When Be2Bi4PbSn in I-4, no. 82 is calculated with optPBE-vdW, the unit cell volume is 521.7 Å³ and the number of formula units Z is 2.
We ran r2SCAN+rVV10 on Na4SbTe8Y3 in R-3m, no. 166 and found that its cell volume V (hexagonal axes, Z = 3) is 1496 Å³.
We ran r2SCAN on Au5Bi2Cu17 in I4/mmm, no. 139 and found that its cell volume (48 atoms) is 709.9 Å³ and its volume per atom is 14.79 Å³.
When Pt3V2 in I4/mmm, no. 139 is calculated with r2SCAN, the conventional cell volume (Z = 2) is 142.6 Å³.
When TiTa4Mo5 in P4/mmm is calculated with PET-OMAD-S (machine-learned potential), the unit cell volume (Z = 1) is 161.2 Å³ and the volume per atom is 16.12 Å³.
We ran PBEsol on AgAu4Pd in C2/m, no. 12 and found that its unit cell volume (Z = 2) is 197.4 Å³.
When CdGeI4 in P2/m, no. 10 is calculated with LDA, the unit cell volume is 204.9 Å³ and the number of formula units Z is 1.
We ran SevenNet-0 (machine-learned potential) on C3TiV5 in R3, no. 146 and found that its cell volume V (hexagonal axes, Z = 3) is 306.3 Å³.
We ran PBEsol on Ag2LaSi2Sr in Pmma, no. 51 and found that its cell volume is 281.6 Å³ and its number of atoms in the cell is 12.
When CScSeY in R3m, no. 160 is calculated with HSE06, the cell volume (hexagonal axes) is 217.4 Å³ and the number of atoms in the cell is 12.
We ran PBEsol on AlC2Zr3 MAX phase in P63/mmc, no. 194 and found that its unit cell volume is 186.9 Å³, its number of atoms in the cell is 12 and its volume per atom is 15.58 Å³.
When IrSiP in Pmn21 is calculated with vdW-DF3-opt2, the cell volume is 91.50 Å³, the number of atoms in the cell is 6 and the volume per atom is 15.25 Å³.